Computed values

| Formula | Space group | Theory | ΔE relative to the C2/m configuration [meV/atom] |
|---|---|---|---|
| Pb2STe | P2/m | hybrid DFT (HSE06) | 50.70 |